## K₃Mn₂Br₂Cl₅ (#139)
r2SCAN+U+rVV10 results
minimum Mn–Cl interatomic distance: 2.50 Å
minimum Mn–Br interatomic distance: 2.64 Å
minimum K–Br interatomic distance: 3.25 Å
minimum K–Cl interatomic distance: 3.32 Å

## YInGe (#63)
r²SCAN results
minimum In–Ge interatomic distance: 2.94 Å
minimum Y–Ge interatomic distance: 2.98 Å